First-principles data

## Cu4Au3Al (P4/mmm)
G0W0@r2SCAN results
G0W0 quasiparticle lifetime of electrons 2 eV above the Fermi level: 13.2 fs
λ_IMFP of electrons at an energy of 2 eV (G0W0): 16.5 nm
λ_IMFP of electrons at an energy of 5 eV (G0W0): 3.4 nm
G0W0 hole lifetime at 2 eV: 24.1 fs
hole λ_inel (2 eV, G₀W₀): 4.3 nm

## Ta2Au (Fmmm)
G0W0@r2SCAN results
G0W0 quasiparticle lifetime of electrons 2 eV above the Fermi level: 8.4 fs
λ_IMFP of electrons at an energy of 2 eV (G0W0): 5.6 nm
λ_IMFP of electrons at an energy of 5 eV (G0W0): 0.9 nm
G0W0 hole lifetime at 2 eV: 5.0 fs
hole λ_inel (2 eV, G₀W₀): 2.0 nm